DFT results

We ran r²SCAN on Zr2Ru5GeSi2 [P4/mbm] and found that its energy above hull is 11 meV/atom, its cohesive energy is 6.34 eV/atom, its states at Fermi level is 0.26 per eV per atom, its unenhanced Sommerfeld coefficient is 6.1 mJ/(mol K²) and its density is 9.08 g/cm³. When Sr6N2Te3 [#139] is calculated with r²SCAN+rVV10, the isochoric heat capacity (50 K) is 120 J/(mol K), the isochoric heat capacity (100 K) is 194 J/(mol K), the isochoric heat capacity (200 K) is 242 J/(mol K), the isochoric heat capacity (298 K) is 257 J/(mol K), the isochoric heat capacity (600 K) is 270 J/(mol K) and the isochoric heat capacity (1000 K) is 273 J/(mol K). When Ag3In4 intermetallic [#147] is calculated with r²SCAN, the energy above hull is 63 meV/atom, the cohesive energy is 2.60 eV/atom, the states at Fermi level is 0.30 per eV per atom, the unenhanced Sommerfeld coefficient is 4.97 mJ/(mol K²) and the density is 8.46 g/cm³. When the calcium magnesium nickel phosphide Ca2MgNi4P3 [#115] is calculated with r²SCAN, the energy above hull is 98 meV/atom, the cohesive energy is 4.23 eV/atom, the states at Fermi level is 0.53 per eV per atom, the unenhanced Sommerfeld coefficient is 12.4 mJ/(mol K²) and the density is 4.84 g/cm³. When CaMgSi [Pnma] is calculated with r²SCAN, the isochoric heat capacity (50 K) is 11.7 J/(mol K), the isochoric heat capacity (100 K) is 39.0 J/(mol K), the isochoric heat capacity (200 K) is 62.1 J/(mol K), the isochoric heat capacity (298 K) is 68.7 J/(mol K), the isochoric heat capacity (600 K) is 73.2 J/(mol K) and the isochoric heat capacity (1000 K) is 74.1 J/(mol K). We ran a learned potential, harmonic, on a structure that the potential relaxed and DFT didn't on BaY3Cu4 intermetallic [#47] (element: Ba) and found that its ratio of the lowest phonon gap's upper edge to its lower (1 if there is no gap) by a learned potential is 1.1, its zero-point energy by a learned potential is 21.8 meV per atom, its vibrational entropy at 298 K by a learned potential is 340.8 J/(mol K), its mean frequency of Ba's vibrations by a learned potential is 59 cm⁻¹ and its root-mean-square displacement of Ba along one axis at 298 K by a learned potential is 0.171 Å. We ran PBEsol+DMFT on MoPt3 intermetallic [#221] and found that its electronic heat capacity coefficient γ is 23.428 mJ/(mol K²). When the hafnium nickel phosphide Hf3Ni7P4 [#12] is calculated with r²SCAN, the energy above hull is 0.0 meV/atom, the cohesive energy is 5.59 eV/atom, the states at Fermi level is 0.40 per eV per atom, the unenhanced Sommerfeld coefficient is 13.2 mJ/(mol K²), the density is 10.1 g/cm³ and the formation energy with spin-orbit coupling is -0.931 eV/atom. When Mn2Pt4Cu3 [C2/m] is calculated with r²SCAN, the energy above hull is 33 meV/atom, the cohesive energy is 4.95 eV/atom, the states at Fermi level is 0.34 per eV per atom, the unenhanced Sommerfeld coefficient is 7.29 mJ/(mol K²), the density is 14.39 g/cm³ and the formation energy with spin-orbit coupling is -0.395 eV/atom. When YTiZr [P3m1] is calculated with PBEsol+DMFT, the electronic heat capacity coefficient γ is 12.822 mJ/(mol K²). When CoNi5Pd2 [Immm] is calculated with r²SCAN, the energy above hull is 88 meV/atom, the cohesive energy is 4.45 eV/atom, the states at Fermi level is 0.87 per eV per atom, the unenhanced Sommerfeld coefficient is 16.40 mJ/(mol K²) and the density is 9.86 g/cm³. We ran PBEsol+DMFT on D022 TiAl3 [#139] and found that its electronic heat capacity coefficient γ is 4.448 mJ/(mol K²). When Nb4Pd [Fmmm] is calculated with PBEsol+DMFT, the electronic heat capacity coefficient γ is 12.155 mJ/(mol K²). We ran r²SCAN on Ag2ZnGa3 intermetallic [#25] and found that its energy above hull is 138 meV/atom, its cohesive energy is 2.51 eV/atom, its states at Fermi level is 0.30 per eV per atom, its unenhanced Sommerfeld coefficient is 4.26 mJ/(mol K²) and its density is 7.80 g/cm³. We ran r²SCAN on V2Ni2Rh intermetallic [#12] and found that its energy above hull is 86 meV/atom, its cohesive energy is 5.05 eV/atom, its states at Fermi level is 0.77 per eV per atom, its unenhanced Sommerfeld coefficient is 9.05 mJ/(mol K²) and its density is 8.76 g/cm³. When the gallium telluride Ga2Te5 [#87] is calculated with r²SCAN+rVV10, harmonic, at constant volume, the harmonic heat capacity at 298 K by r2SCAN is 168.7 J/(mol K). We ran r²SCAN, quasi-harmonic to first order, at constant pressure, with the electrons' part, if any on IrSi3As3 [#8] and found that its heat capacity at constant pressure at 300 K by r2SCAN is 151.9 J/(mol K). When Sr3Ga2Al3 intermetallic [#194] is calculated with r²SCAN, the energy above hull is 0.0 meV/atom, the cohesive energy is 3.16 eV/atom, the states at Fermi level is 0.38 per eV per atom, the unenhanced Sommerfeld coefficient is 7.20 mJ/(mol K²) and the density is 3.95 g/cm³. When Y4Rh2Pd intermetallic [#122] is calculated with r²SCAN, the energy above hull is 44 meV/atom, the cohesive energy is 5.26 eV/atom, the states at Fermi level is 0.32 per eV per atom, the unenhanced Sommerfeld coefficient is 5.32 mJ/(mol K²) and the density is 6.88 g/cm³. When MoCo3 intermetallic [#139] is calculated with PBEsol+DMFT, the electronic heat capacity coefficient γ is 27.352 mJ/(mol K²). When Na2Mg(SeO4)2·2H2O [P-1] is calculated with r²SCAN, the isochoric heat capacity (50 K) is 57 J/(mol K), the isochoric heat capacity (100 K) is 141 J/(mol K), the isochoric heat capacity (200 K) is 243 J/(mol K), the isochoric heat capacity (298 K) is 304 J/(mol K), the isochoric heat capacity (600 K) is 388 J/(mol K) and the isochoric heat capacity (1000 K) is 424 J/(mol K). When Sr4Sb6O19 [I23] is calculated with r²SCAN, the vibrational entropy (50 K) is 44 J/(mol K), the vibrational entropy (100 K) is 151 J/(mol K), the vibrational entropy (200 K) is 374 J/(mol K), the vibrational entropy (298 K) is 568 J/(mol K), the vibrational entropy (600 K) is 998 J/(mol K) and the vibrational entropy (1000 K) is 1348 J/(mol K). We ran ab initio molecular dynamics (r²SCAN, at a learned potential's melting point) on YNbGe [P4/nmm] and found that its heat of fusion by ab initio dynamics is 129.6 kJ/mol, its change of volume on melting is 7.1 %, its volume of the crystal at the calculated melting point, by ab initio dynamics is 22.76 Å³ per atom, its density of the melt at the calculated melting point, by ab initio dynamics is 5.78 g/cm³, its mean diffusion coefficient of the melt's atoms at the calculated melting point, by ab initio dynamics is 2.2 10⁻⁵ cm²/s and its density of states at the Fermi level of the melt at the calculated melting point, by ab initio dynamics is 0.84 per eV and atom. We ran harmonic phonons (r²SCAN+U, with PBEsol+U's Born charges) on popovite (Cu5O2(AsO4)2) and found that its ratio of the lowest phonon gap's upper edge to its lower (1 if there is no gap) by r2SCAN+U is 1.03, its zero-point energy by r2SCAN+U is 69.0 meV per atom, its vibrational entropy at 298 K by r2SCAN+U is 352 J/(mol K) and its harmonic heat capacity at 298 K by r2SCAN+U is 318 J/(mol K).